compound & space group & functional & result \\
\hline
TiNiCu4Al2 intermetallic & Pmmm, #47 & DFT-r2SCAN & volume of the conventional unit cell 101.5 Å³; number of atoms in the cell 8 \\
InAl2P2As & P3m1 & MACE-MPA-0 (machine-learned potential) & cell volume 140.4 Å³; number of atoms in the cell 6 \\
Zr2Ga3 & Fdd2 & DFT-r2SCAN & unit-cell volume (Z = 8) 717.6 Å³; volume per atom 17.94 Å³ \\
Bi5SbSe6 & P3m1, #156 & GFN1-xTB (tight binding) & volume of the conventional unit cell 319.8 Å³; number of atoms in the cell 12 \\
gallium silicide (GaSi3) & Fm-3m, #225 & PET-OMat-S (machine-learned potential) & conventional cell volume (16 atoms) 253.2 Å³ \\
Mg2SeS & I-42d, #122 & HSEsol & unit cell volume 385.1 Å³; number of formula units Z 4 \\
titanium gallium carbide (Ti6Ga2C) & P-62m, #189 & DFT-r2SCAN & conventional cell volume 132.8 Å³; number of formula units Z 1 \\
sinoite (disilicon dinitride oxide) & - & MACE-MPA-0 (machine-learned potential) & unit cell volume 244.0 Å³; number of formula units Z 4 \\
CaRhNiPb2 intermetallic & I-4m2, #119 & DFT-PBEsol & unit-cell volume 218.0 Å³; number of atoms in the cell 10 \\
strontium rhodium boride (SrRh2B2) & Fddd, #70 & DFT-r2SCAN & unit cell volume 603.2 Å³; number of formula units Z 8; volume per atom 15.08 Å³ \\
lanthanum cobalt nitride (LaCoN3) & P-1, #2 & DFT-r2SCAN & volume of the conventional unit cell (10 atoms) 154.2 Å³ \\
potassium hexafluoroplatinate(V) & R-3, #148 & DFT-r2SCAN & volume of the unit cell (hexagonal axes) 344.6 Å³; number of atoms in the cell 24 \\